First-principles data

[r2SCAN with the gap of HSE06, with independent particles] SrMgZnN2 [#12]: extinction coefficient κ of the film at a wavelength of 193 nm = 1.51, film n at 193 nm = 1.85
[r2SCAN+U with the gap of HSE06, with independent particles] TiGeVO6 [#113]: extinction coefficient κ of the film at a wavelength of 193 nm = 1.18, film n at 193 nm = 2.20
[r2SCAN with the gap of HSE06, with independent particles] GeSeS [#24]: extinction coefficient κ of the film at a wavelength of 193 nm = 1.98, film n at 193 nm = 2.19